Computed values

formula & symmetry & functional & result \\
\hline
ScInGa$_2$O$_6$ & #8 & SevenNet-0+D3(BJ) (machine-learned potential) & volume of the conventional unit cell (Z = 2) 243.5 Å³ \\
Mg$_2$HfS$_3$O & #8 & r²SCAN+D3(BJ) & volume of the conventional unit cell 285.7 Å³; number of atoms in the cell 14 \\
CaYSn2 & Pmc21 & r²SCAN & volume of the conventional unit cell 229.0 Å³; number of formula units Z 2; volume per atom 28.63 Å³ \\
CsCl-type RuAl & - & AM05 & volume of the conventional unit cell (Z = 1) 26.31 Å³ \\